First-principles data

antifluorite Na<sub>2</sub>O by LDA → lowest optical phonon at the zone centre (negative if imaginary) 253.0 cm⁻¹, mean linear thermal expansion coefficient at 300 K 23.37 10⁻⁶/K, mean Grüneisen parameter at 300 K 1.474, heat capacity at constant pressure at 300 K 67.89 J/(mol K), entropy at 298.15 K 70.86 J/(mol K); vs lab value: heat capacity = 68.2 J/(mol K) (C1 type, 298 K), standard entropy = 72.8 J/(mol K) (298 K)
chalcopyrite ZnSnP<sub>2</sub> (#122) by PET-OMAD-S (machine-learned potential) → lowest optical phonon at the zone centre (negative if imaginary) 78.77 cm⁻¹, mean linear thermal expansion coefficient at 300 K 4.875 10⁻⁶/K, mean Grüneisen parameter at 300 K 0.613, heat capacity at constant pressure at 300 K 89.92 J/(mol K), entropy at 298.15 K 120.96 J/(mol K); vs lab value: standard entropy = 138.6 J/(mol K)
trigonal ordered Mg<sub>0.5</sub>Cd<sub>0.5</sub>S (#156) by PET-OMAD-S (machine-learned potential) → lowest optical phonon at the zone centre (negative if imaginary) 58.16 cm⁻¹, mean linear thermal expansion coefficient at 300 K 5.083 10⁻⁶/K, thermal expansion coefficient across the c axis at 300 K 6.772 10⁻⁶/K, thermal expansion coefficient along the c axis at 300 K 1.706 10⁻⁶/K, mean Grüneisen parameter at 300 K 0.549, heat capacity at constant pressure at 300 K 45.38 J/(mol K)
rhombohedral PbSnSSe (#160) by PBEsol → lowest optical phonon at the zone centre (negative if imaginary) 43.11 cm⁻¹, mean linear thermal expansion coefficient at 300 K 20.27 10⁻⁶/K, mean Grüneisen parameter at 300 K 2.239, heat capacity at constant pressure at 300 K 101.44 J/(mol K), entropy at 298.15 K 183.96 J/(mol K)